Calculated properties

| compound | symmetry | method | heat capacity C_v at 50 K [J/(mol K)] | heat capacity C_v at 100 K [J/(mol K)] | heat capacity C_v at 200 K [J/(mol K)] | heat capacity C_v at 298 K [J/(mol K)] | heat capacity C_v at 600 K [J/(mol K)] | heat capacity C_v at 1000 K [J/(mol K)] | lab value |
|---|---|---|---|---|---|---|---|---|---|
| Ag₂HgSiTeS₃ | Cm | r²SCAN+rVV10 | 80.0 | 125.6 | 167.2 | 182.4 | 194.4 | 197.6 | - |
| Sr₃BiN | P6₃/mmc | r²SCAN+rVV10 | 54.0 | 85.5 | 108.5 | 116.0 | 122.5 | 124.0 | - |
| Na₅Sn₂ | R3̄m | DFT (r2SCAN) | 83.3 | 137.9 | 163.8 | 169.4 | 173.6 | 174.3 | - |
| TiIrSi | Pnma | DFT (r2SCAN) | 14.7 | 36.3 | 58.2 | 66.0 | 72.3 | 73.8 | - |
| C40 TaSi2 | P6422 | DFT (r2SCAN) | 8.4 | 29.7 | 55.5 | 64.8 | 72.0 | 73.8 | heat capacity = 65.34 J/(mol K) (298.15 K) |
| CaBiCuS₃ | P2₁/m | DFT (r2SCAN) | 49.8 | 99.0 | 132.6 | 141.6 | 147.6 | 148.8 | - |
| LiInSiO4 | Pnma | DFT (r2SCAN) | 13.3 | 45.5 | 94.5 | 122.5 | 156.1 | 167.3 | - |
| MgPtTeO6 | P-31c | DFT (r2SCAN) | 17.1 | 53.1 | 118.8 | 159.3 | 204.3 | 216.9 | - |